[DFT-r2SCAN] CaAgSeF (P4/nmm): conduction-band Fröhlich electron–phonon coupling constant = 1.70, stabilisation energy of the electron polaron = 48 meV, electron-polaron mass m_pol = 0.41 m0, average LO phonon energy = 27 meV
[DFT-r2SCAN] K2TlPuO6 (No. 225): size of the spin moment per plutonium atom with spin-orbit interaction included = 1.10 Bohr magnetons
[DFT-r2SCAN] Ti2NbGe2 (No. 127): hyperbolic bandwidth = 0.00 eV, chroma C* = 2, L* = 76, CIELAB red–green component = 1, yellowness (b*) = 2, smallest principal value of ħω_p = 3.17 eV
[r2SCAN+U] Cs2ZnCoO4 (No. 70): hull distance = 114 meV per atom, density = 4.54 g/cc
[DFT-r2SCAN] Na4SeS (No. 123): density of states effective mass for electrons = 0.29 m0, NC (300 K) = 3.9e+18 cm^-3, energy distance from the lowest conduction band to the next = 1.13 eV, hole effective mass mp* = 2.6 m0, hole density-of-states effective mass = 11 m0, effective density of states at the valence band edge at 300 K = 8.6e+20 cm^-3
[DD-RSH-CAM] ZrSnF6 (No. 13), interstitial H (H_i) (remark: further charges may be stable): transition level ε(+/−) measured from the VBM = 4.10 eV, transition level ε(+/−) measured down from the CBM = 2.48 eV
[HSE06 + SOC] HfGeSe (No. 129), electron transport: Seebeck coefficient α for a doping density of 1e+19/cm³ at 600 K = 17 μV K⁻¹, Seebeck coefficient α for a doping density of 1e+20/cm³ at 600 K = -4 μV K⁻¹, Seebeck coefficient α for a doping density of 1e+21/cm³ at 600 K = -67 μV K⁻¹
[r2SCAN + SOC] α-BiB3O6 (No. 5), electron transport: Seebeck coefficient α for a doping density of 1e+18/cm³ at 300 K = -546 μV K⁻¹, Seebeck coefficient α for a doping density of 1e+19/cm³ at 300 K = -349 μV K⁻¹, Seebeck coefficient α for a doping density of 1e+20/cm³ at 300 K = -163 μV K⁻¹, Seebeck coefficient α for a doping density of 1e+21/cm³ at 300 K = -58 μV K⁻¹
[DFT-r2SCAN] Ba4SrH4(CN2)3 (No. 127): bulk elastic modulus = 50 GPa
[DFT-r2SCAN] Na2Sn3F8 (No. 1): hull distance = 66 meV per atom, cohesive energy (E_coh) = 4.01 eV/atom, density = 4.07 g/cc, ΔHf (incl. SOC) = -2.542 eV/atom
[DFT-r2SCAN] Pt2Cu3Ga (No. 25): DOS(EF) (with SOC) = 0.26 per eV per atom
[r2SCAN+rVV10] KRuCl4 (No. 2): 3p orbital population per K atom (occupied states) = 6.0, occupied K 3p band center relative to the valence band maximum = -13.04 eV, 4d orbital population per Ru atom (occupied states) = 6.6, occupied Ru 4d band center relative to the valence band maximum = -2.33 eV, 3p orbital population per Cl atom (occupied states) = 5.4, occupied Cl 3p band center relative to the valence band maximum = -3.43 eV
[HSE06 + SOC] Th2B2C3 (Pnnm): undoped electrical conductivity over relaxation time at 300 K = 200 ×10¹⁸ per Ω m s, undoped electrical conductivity over relaxation time at 600 K = 200 ×10¹⁸ per Ω m s, undoped electrical conductivity over relaxation time at 900 K = 210 ×10¹⁸ per Ω m s
[DFT-PBEsol] YNi2Si2 (No. 139) (remark: without LO-TO splitting): top zone-centre optical mode = 403 cm-1
[r2SCAN+U] NiPdF4 (No. 31): atomic volume = 12.4 Å³/atom
[HSE06 + SOC] cubic Na3SbS4, electron transport: maximum power factor per unit relaxation time (PF/τ) for Seebeck magnitudes ≥ 100 μV/K at 300 K = 5.5 ×10¹⁰ W/(m K² s)
[DFT-r2SCAN] Sr2BiF8 (No. 71): unscreened intraband plasma energy = 1.07 eV, minimum unscreened ħω_p over polarizations = 0.07 eV, lowest bulk plasmon energy = 0.98 eV, onset of interband transitions = 2.87 eV, extent of the optically clear region above the plasmon energy = 1.89 eV, opaque-surface solar absorptance α_sol = 89 %
[DFT-r2SCAN] Hf11Ni4Zn9 (No. 65): 5d orbital population per Hf atom (occupied states) = 3.4, centre of gravity of the occupied Hf 5d states with respect to the Fermi energy = -2.24 eV, 3d orbital population per Ni atom (occupied states) = 8.8, centre of gravity of the occupied Ni 3d states with respect to the Fermi energy = -2.83 eV, 3d orbital population per Zn atom (occupied states) = 9.9, centre of gravity of the occupied Zn 3d states with respect to the Fermi energy = -7.31 eV
[r2SCAN + SOC] Ga4SnSb2Se (I-42m), holes (remark: The undoped crystal's own electrons and holes change the coefficient by 10 μV/K or more up to 10¹⁹ per cm³ at 600 K and up to 10¹⁹ at 900 K, and the second set's often at heavier doping and lower temperature too. Those values, of which some even have their sign reversed, hang on the gap, and on giving electrons and holes the same relaxation time. r2SCAN usually makes a gap too narrow. HSE06 gives these bands a gap of 0.59 eV): Seebeck coefficient α for a doping density of 1e+18/cm³ at 900 K = -126 μV K⁻¹, Seebeck coefficient α for a doping density of 1e+19/cm³ at 900 K = 128 μV K⁻¹, Seebeck coefficient α for a doping density of 1e+20/cm³ at 900 K = 228 μV K⁻¹, Seebeck coefficient α for a doping density of 1e+21/cm³ at 900 K = 104 μV K⁻¹
[HSE06+D3] Hg3SnO2F6 (No. 164): formation energy per atom = -1.65 eV/atom
[DFT-r2SCAN] Zr2TiNiPd3As4 (Pm): 4d orbital population per Pd atom (occupied states) = 9.2, centre of gravity of the occupied Pd 4d states with respect to the Fermi energy = -3.68 eV, 4s orbital population per As atom (occupied states) = 1.6, centre of gravity of the occupied As 4s states with respect to the Fermi energy = -12.10 eV, 4p orbital population per As atom (occupied states) = 3.8, centre of gravity of the occupied As 4p states with respect to the Fermi energy = -4.16 eV
[DFT-r2SCAN] Sc3Pt4In4 (No. 71): imaginary part of the interband dielectric function at 3 eV = 11, imaginary part of the interband dielectric function at 5 eV = 8.7
[DFT-r2SCAN] CrCo5 (No. 123): formation energy per atom = 0.11 eV/atom
[r2SCAN+rVV10] NaHf2Te4 (No. 10): atomic volume = 30.4 Å³/atom
[DFT-r2SCAN] Y3Ni2Ge4 (C2/m): density of states at the Fermi energy = 0.38 per eV per atom
[r2SCAN + SOC] Cu2FeIrO4 (No. 164): anisotropy constant K = 0.73 MJ/m³, magnetocrystalline anisotropy energy = 0.43 meV per magnetic atom
[DFT-r2SCAN] Nb5Si3B (No. 193), B–Si antisite pair, charge: 0: formation energy of a close antisite pair = 2.80 eV
[r2SCAN+rVV10 with HSE06 band edges] CsAsSe2 (No. 61), substitutional P impurity at the Se site (P_Se), 8c site (0.02, 0.63, 0.72) (remark: further charges may be stable): PL band width W(300 K) for electron capture by the 0 state = 0.37 eV
[DFT-r2SCAN] Nb6FeRh (No. 139): mean Nb Bader volume = 16.4 Å^3, mean Fe Bader volume = 15.3 Å^3, mean Rh Bader volume = 20.3 Å^3
[DFT-r2SCAN] NaMg7C12 (No. 2), well-separated dopants: defect pairing energy (negative when pairing is favourable) = -0.198 eV
[DFT-r2SCAN] CoRuP4 (No. 10): 450 nm reflectance = 45 %, 550 nm reflectance = 43 %, 633 nm reflectance = 43 %, 650 nm reflectance = 43 %
[DFT-r2SCAN] La2AgS4 (No. 14): hull distance = 28 meV per atom, cohesive energy (E_coh) = 5.06 eV/atom, density = 5.24 g/cc